Formula; Space group; System; Method; Remark; Surface formation energy [J/m^2]
SrAu2(101); Imma, #74; 2 Au termination above Sr; r2SCAN; -; 0.9
alpha-ZnP2O6(100); C2/c, #15; a half-occupied layer of Zn termination above O; r2SCAN; -; 0.8
lambda-MnO2(001); -; slab thickness = 4.0 Å; PBEsol+SOC; "not the ground state; doubtful: it includes the strain energy of another functional's geometry"; 1.1
α-VIr; Cmmm; (100) surface, 8.6 Å film; HSE12s; doubtful: it includes the strain energy of another functional's geometry; 3.8
Li4Ba3As4(001); Immm, #71; -; r2SCAN+rVV10; -; 0.8
Ba3Sr2Ge2N6(001); C2/m, #12; -; r2SCAN; -; 0.4
BiInO2; P63/mmc; (10-10) surface, ending in BiO2 over 2 In; r2SCAN; -; 0.7
K2Ba6Ge4Te5; C2; (010) surface; r2SCAN+rVV10; -; 0.5
Sc2MoMn(110); P4mm, #99; slab thickness = 4.3 Å; PBEsol; -; 1.7
PKU-5 (Al4B6O15); -; (3-1-21) surface; r2SCAN; -; 1.1
Ti6N2O(10-10); P-31m, #162; slab thickness = 8.9 Å; SevenNet-l3i5 (machine-learned potential); -; 1.7
SnClF3(210); I41/a, #88; -; r2SCAN; -; 0.1
RbPbAt3; R3c; (11-23) surface; r2SCAN+rVV10; -; 0.2
bridgmanite (MgSiO3); Pnma, #62; (120) face, O termination above O and MgO; r2SCAN; -; 1.2
Ba2GeO4(001); I4/mmm, #139; -; r2SCAN+U; -; 0.4
CaEuTbNbO6(100); P-1, #2; -; r2SCAN; -; 1.2
Dy2MgTiO6(10-1); P21/c, #14; -; r2SCAN; -; 1.6
TaNb4Mn5(101); P4/mmm, #123; slab thickness = 11.9 Å; PBEsol; -; 3.5
Lu3HfPt4Sn4(0001); P-62m, #189; -; r2SCAN; -; 1.5
Mg2CdO3(10-10); P-3m1, #164; O (out of MgO) termination above Mg (out of MgO) and CdO; r2SCAN; -; 1.9
LaFeCN(100); P4/nmm, #129; slab thickness = 7.2 Å; MS1; doubtful: it includes the strain energy of another functional's geometry; 1.7
Ba3Ga4Si2(100); C2/m, #12; a half-occupied layer of Ba termination above Ga and Si; r2SCAN; -; 0.8
TiW3(015); Immm, #71; -; r2SCAN; -; 3.4
LuIrSn; P-62m; (10-10) surface, 12.9 Å film; BEEF-vdW; doubtful: it includes the strain energy of another functional's geometry; 1.4